- B2 TiOs: PBEsol + spin-orbit coupling Drude plasma frequency 4.3 eV, root mean square electron velocity on the Fermi surface 0.73 ×10⁶ m/s, logarithmic moment ω$_{ln}$ of the Eliashberg function 26 meV, Allen–Dynes root-mean-square phonon frequency ω$_2$ 30 meV, EPC constant λ × second moment of the phonon energy ⟨ω²⟩ 85 meV², phonon energy at 50% of the integrated e-ph coupling strength λ 30 meV
- cubic Zr$_2$Ni$_{21}$B$_6$ (Fm$\bar{3}$m, #225): DFT-r2SCAN Drude plasma frequency 3.1 eV, root mean square electron velocity on the Fermi surface 0.23 ×10⁶ m/s, N(E$_F$) for both spins 0.70 per eV per atom, λ$_{ep}$ 0.25, transport EPC parameter 0.25, energy below which phonons contribute 50% of the transport coupling constant λ$_{tr}$ 22 meV
- hexagonal Ca$_2$PtGe$_3$ (P6/mmm, #191): PBEsol + spin-orbit coupling plasma frequency along the a axis 2.5 eV, ħω_p,c 3.7 eV
- orthorhombic Sr$_2$CuGe$_3$ (Fmmm, #69): DFT-r2SCAN Drude plasma frequency 1.7 eV, root mean square electron velocity on the Fermi surface 0.48 ×10⁶ m/s, logarithmic moment ω$_{ln}$ of the Eliashberg function 14 meV, Allen–Dynes root-mean-square phonon frequency ω$_2$ 16 meV, EPC constant λ × second moment of the phonon energy ⟨ω²⟩ 34 meV², phonon energy at 50% of the integrated e-ph coupling strength λ 13 meV
- tetragonal LaAl$_4$ (I4/mmm, #139): DFT-r2SCAN Drude plasma frequency 5.1 eV, root mean square electron velocity on the Fermi surface 0.64 ×10⁶ m/s, N(E$_F$) for both spins 0.51 per eV per atom, λ$_{ep}$ 0.53, transport EPC parameter 0.54, energy below which phonons contribute 50% of the transport coupling constant λ$_{tr}$ 14 meV
- tetragonal TaNbC$_2$ (P4/mmm, #123): DFT-r2SCAN Drude plasma frequency 7.9 eV, root mean square electron velocity on the Fermi surface 0.91 ×10⁶ m/s, logarithmic moment ω$_{ln}$ of the Eliashberg function 23 meV, Allen–Dynes root-mean-square phonon frequency ω$_2$ 36 meV, EPC constant λ × second moment of the phonon energy ⟨ω²⟩ 1300 meV², phonon energy at 50% of the integrated e-ph coupling strength λ 18 meV
- tetragonal YIrAl$_5$ (P4/mmm, #123): PBEsol + spin-orbit coupling Drude plasma frequency 4.6 eV, root mean square electron velocity on the Fermi surface 0.75 ×10⁶ m/s, logarithmic moment ω$_{ln}$ of the Eliashberg function 21 meV, Allen–Dynes root-mean-square phonon frequency ω$_2$ 25 meV, EPC constant λ × second moment of the phonon energy ⟨ω²⟩ 160 meV², phonon energy at 50% of the integrated e-ph coupling strength λ 21 meV
- Y3Mg7Ru (P63/mmc): DFT-r2SCAN Drude plasma frequency 3.0 eV, root mean square electron velocity on the Fermi surface 0.42 ×10⁶ m/s, N(E$_F$) for both spins 0.50 per eV per atom, λ$_{ep}$ 0.27, transport EPC parameter 0.27, energy below which phonons contribute 50% of the transport coupling constant λ$_{tr}$ 16 meV